Rb2CaTa2O7 (I4/mmm); r²SCAN+SOC; VB spin splitting: 0.00 meV; valence-band spin-splitting constant: 0.00 eV Å; spin splitting Δ$_{CB}$: 0.00 meV; conduction-band spin-splitting coefficient α: 0.00 eV Å
Sr2RhPdGa4 (Amm2), (100) surface, ending in Ga over SrRh and, on the other side, ending in Ga over SrPd; DFT-r2SCAN; averaged surface energy E$_{surf}$: 0.93 J/m2; average tensile surface stress (τ$_{11}$ + τ$_{22}$)/2: 0.1 N/m